r2SCAN run on Rh3PtCu4 in P2/m, #10, at 8 GPa finished: V/N = 13 A^3/atom
r²SCAN+U run on MnCrSbF6 in C2/c, #15 finished: E_f = -2.4 eV per atom
HSE06 + spin-orbit coupling run on InxGa1−xSb (x = 0.5625)/InxAl1−xSb (x = 0.375), strained to InAs0.25Sb0.75 (001) (remark: a layer has next to no gap) finished: band offset CBM(In0.375Al0.625Sb) − CBM(In0.5625Ga0.4375Sb) = 0.713 eV, band offset VBM(In0.5625Ga0.4375Sb) − VBM(In0.375Al0.625Sb) = 0.259 eV, calculated bandgap of In0.5625Ga0.4375Sb = 0.046 eV, calculated bandgap of In0.375Al0.625Sb = 1.019 eV
r2SCAN run on MgIn2GeN4 in Pc, #7 finished: E_f = -0.4 eV per atom